Simulation summary

BaCaZrSnO6 (space group F-43m) by DFT-r2SCAN -> abs(C$_Q$) for O 2.22 MHz, max. NQR freq. (O) 0.612 MHz
TiO$_2$(100) [P4$_2$/mnm] deposited on AlSb(110) by r²SCAN+rVV10 -> work of interfacial separation 1.08 J/m², shortest film–substrate distance 1.79 angstrom, potential step due to the interface dipole 0.110 eV
LaCu$_2$Zn$_2$ intermetallic (space group I4/mmm), Zn$_\text{La}^{0}$ defect, supercell size: 25 atoms by DFT-HSE06 -> density of states within about 0.4 eV of the Fermi energy 0.471 states/eV per atom
HfNH (space group F-43m), 600 K by DFT-r2SCAN -> lattice thermal conductivity 14 W/m·K, isotopically pure lattice thermal conductivity 14 W/m·K, lattice thermal conductivity at a grain size of 100 nm 9.3 W/m·K, thermal diffusivity due to phonons 4.4 mm²/s, heat capacity at constant volume (C$_v$) 3.26 MJ/(m³ K), anharmonic phonon linewidth as a percentage of phonon frequency (weighted by heat capacity) 2.6
B$_4$NP$_2$As (space group P3m1) by PET-MAD-S 1.6 (machine-learned potential) -> shear modulus (VRH average) 111.1 GPa, Young's modulus (Voigt–Reuss–Hill average) 273.7 GPa, c$_{11}$ 304.5 GPa, c$_{12}$ 136.6 GPa, c$_{13}$ 35.72 GPa, c$_{33}$ 514.2 GPa
La$_2$Zr$_2$O$_5$S$_2$ (space group I4/mmm), 600 K by DFT-r2SCAN -> phonon frequency at which cumulative κ$_{lat}$ reaches 50% of the total 62 cm^-1, phonon frequency at which cumulative κ$_{lat}$ reaches 90% of the total 262 cm^-1
V$_2$O$_3$F (space group Imma) by r²SCAN+U shifted to the HSE06 gap -> computed energy difference ΔE (absorption onset minus band gap) 0.07 eV, photon energy at which the direct absorption coefficient reaches 10 μm⁻¹ 2.24 eV, coefficient of direct absorption for 589 nm light 3.8 per μm, ideal PCE at 0.5 μm absorber thickness (direct transitions only) 23.1 %
Co$_3$OF$_5$ (space group Cm) by r²SCAN+U -> magnetization M 0.1 μ_B/atom
Ca5Sb3 on α-Ga2O3(0001) by r²SCAN with HSE06 band edges (remark: this method failed its lab check) -> electron barrier height 0.63 eV, hole barrier height 3.99 eV
ruthenium silicide Ru$_2$Si (space group Pnma) by DFT-r2SCAN -> Ru root mean square displacement (1D RMSD) at 298 K 0.059 angstrom, Si root mean square displacement (1D RMSD) at 298 K 0.073 angstrom
(10-11) Cs$_3$(B$_{12}$H$_{12}$)Br surface (space group R-3m), outermost layer half a plane of Cs$_2$Br, subsurface H by DFT-r2SCAN -> perpendicular relaxation of the outermost cesium atoms away from the slab's central plane -0.35 angstrom, perpendicular relaxation of the outermost bromine atoms away from the slab's central plane 0.25 angstrom
Ni$_8$Sn intermetallic (space group I4/mmm) by DFT-r2SCAN -> K$_0$ 196 GPa
Ca$_2$Au$_4$GaAl$_3$ intermetallic (space group P-4m2) by DFT-r2SCAN -> unscreened Drude ħω_p 5.29 eV, minimum principal-axis bare plasma energy ħω_p,min 2.99 eV, lowest-energy plasmon 8.51 eV, −Re(ε)/Im(ε) at a wavelength of 633 nm 0.78, opaque-surface solar absorptance α$_{sol}$ 27 %, light transmittance τ$_v$ of a 10 nm layer 26 %
calcium titanium iridium germanide CaTiIr$_2$Ge (space group I-4m2) by DFT-r2SCAN -> C$_{abs}$/V of a small sphere in water (400–700 nm) 12 μm²/μm³, C$_{abs}$/V of a small sphere in water (700–1350 nm) 7.0 μm²/μm³
alpha-Ca(BH$_4$)$_2$ (space group Fddd), hole transport by HSE06+SOC -> thermoelectric power (TEP) at 900 K with doping of 1e+18 per cubic centimetre 779 μV/K, thermoelectric power (TEP) at 900 K with doping of 1e+19 per cubic centimetre 581 μV/K, thermoelectric power (TEP) at 900 K with doping of 1e+20 per cubic centimetre 384 μV/K, thermoelectric power (TEP) at 900 K with doping of 1e+21 per cubic centimetre 195 μV/K
Ba$_2$P$_2$TeO$_9$ (space group P-1), K$_\text{Ba}$ defect, Wyckoff 2i, at 0.37 0.81 0.42 in direct coordinates by r²SCAN with HSE06 band edges (remark: further charges may be stable) -> number of unpaired electrons in the 0 charge state 1, number of unpaired electrons in the -1 charge state 0.00
Mg$_4$PdPt$_2$Au intermetallic (space group R-3m) by DFT-r2SCAN -> wavelength at the reflectance minimum 570 nm, reflectance at the dip minimum 64 %
tin silicide SnSi$_3$ (space group Imm2), ε_[001] = -1.6%, uniaxial by DFT-PBEsol (remark: doubtful: the gap is so narrow that the bands may be crossed or inverted) -> computed minimum direct band gap 0.262 eV
PdGeS$_3$ (space group C2/m), 600 K by r²SCAN+rVV10 -> single-grain lattice thermal conductivity κ$_l$ (a axis, 100 nm grain) 0.55 W/m·K, b-axis κ$_{ph}$ within one 100 nm crystallite 14 W/m·K, lattice contribution to the thermal conductivity along c within one grain of size 100 nm 0.73 W/m·K
BiAsSe$_3$ (space group R3m) by r²SCAN+SOC (remark: The undoped crystal's own electrons and holes change the coefficient by 10 μV/K or more up to 10¹⁹ per cm³ at 600 K and up to 10²⁰ at 900 K, and the second set's often at heavier doping and lower temperature too. Those values, of which some even have their sign reversed, hang on the gap, and on giving electrons and holes the same relaxation time. r2SCAN usually makes a gap too narrow. HSE06 gives these bands a gap of 0.46 eV) -> intrinsic electrical conductivity divided by the relaxation time at 300 K 0.0026 ×10¹⁸ per Ω m s, intrinsic electrical conductivity divided by the relaxation time at 600 K 0.20 ×10¹⁸ per Ω m s, intrinsic electrical conductivity divided by the relaxation time at 900 K 1.1 ×10¹⁸ per Ω m s
CrO2Cl2 (space group P21), at 1.5 GPa by HSE06+D3 -> computed minimum direct band gap 3.521 eV
rubidium chromium protactinium oxide RbCr$_2$PaO$_8$ (space group C2/m) by DFT-r2SCAN -> magnitude of the Cr spin magnetic moment with spin-orbit coupling 0.70 μB, total spin moment (SOC included) 2.00 μB per formula unit
titanium iron platinum antimonide Ti$_2$FePtSb$_2$ (space group I-42d), O$_\text{Sb}$ defect by r²SCAN with HSE06 band edges -> luminescence band width at 300 K for capture of a hole by the defect with charge -1 0.19 eV
CaPdAl$_3$ intermetallic (space group P2$_1$/m) by DFT-r2SCAN -> Pd 4d electron count per atom (filled states) 9.4, centroid of the occupied Pd 4d PDOS (E$_F$ = 0) -4.24 eV, Al 3p electron count per atom (filled states) 2.3, centroid of the occupied Al 3p PDOS (E$_F$ = 0) -3.08 eV
B$_4$CO$_4$ (space group I-4) by DFT-r2SCAN -> electron–LO-phonon coupling constant α$_e$ 1.07, polaronic binding energy of a conduction electron 150 meV, polaronic electron mass 0.67 m₀, hole Fröhlich coupling constant 2.56, average energy of the polar longitudinal-optic modes 138 meV
strontium silver rhodium fluoride SrAgRhF$_6$ (space group P312) by DFT-r2SCAN -> largest purely electronic Pockels coefficient r$_{el}$ 0.76 pm/V
calcium zinc oxide CaZnO$_2$ (space group Pnma), (001) surface, outermost layer O, subsurface Zn by DFT-r2SCAN -> surface energy 1.4 J/m²
Ba$_3$Ni$_2$Ga$_9$ intermetallic (space group Immm) by DFT-r2SCAN -> C$_{abs}$/V of a small sphere in water (400–700 nm) 16 μm²/μm³, C$_{abs}$/V of a small sphere in water (700–1350 nm) 5.0 μm²/μm³
C$_{14}$H$_{14}$F$_2$N$_2$NiO$_{10}$S$_2$ (space group P-1) by r²SCAN+rVV10 -> electron density-of-states effective mass 3.6 m₀, electron effective density of states (Nc) at 300 K 1.7e+20 cm⁻³, energy of the next same-spin conduction band above the lowest conduction band 0.16 eV, separation between the spin-up and spin-down conduction band minima 0.00 eV, hole effective mass 23 m₀, hole density-of-states effective mass 7.9 m₀
potassium cerium bromide KCeBr$_4$ (space group C2/m) by r²SCAN+rVV10 -> site-projected magnetic moment of Ce 1.01 μB
demicheleite-(I) (BiSI) (space group Pnma), 300 K by r²SCAN+rVV10 -> ω at 50% κ$_{ph}$ accumulation (100 nm grains) 38 cm^-1, ω at 90% κ$_{ph}$ accumulation (100 nm grains) 107 cm^-1
In2CrTiF8 (space group P-1), (1-11) surface, ending in half a plane of In2F2 over F, F, F, CrTi, F, F, F and In2F2 by r²SCAN+U+rVV10 -> height of occupied surface states above the valence-band maximum (VBM) 0.15 eV, unoccupied surface-state position below the conduction band edge 0.82 eV, scalar surface stress ½ Tr f (positive if tensile) 0.3 N/m